- Cu<sub>2</sub>LiPS<sub>4</sub> (space group Pmn2<sub>1</sub>): GGA-PBE total magnetic moment 0.00 μB per formula unit
- L12-ordered Au<sub>3</sub>Cu: r²SCAN total magnetization 0.00 μB per formula unit
- W-Ni compound WNi<sub>7</sub> (space group Fm-3m): LDA (remark: doubtful) total spin moment per formula unit 0.00 μB
- europium platinum silicide EuPt<sub>2</sub>Si<sub>2</sub> (space group P4/nmm): r²SCAN magnetic moment per formula unit 0.00 μB
- holmium rhodium boride Ho<sub>2</sub>Rh<sub>5</sub>B<sub>4</sub> (space group Fmmm): r2SCAN+rVV10 (remark: 4f moments left out) total magnetic moment per formula unit 0.00 μB
- AlPO<sub>4</sub> (aluminium phosphate) (space group Cmmm): HSE net magnetic moment 0.00 μB per formula unit
- Zn3NiO4 (space group Pm-3m): r2SCAN+U total magnetic moment 0.00 μB/formula unit
- lead indium fluoride PbInF<sub>7</sub> (space group Pmmn): HSE06+D3 total spin moment 0.00 μB/formula unit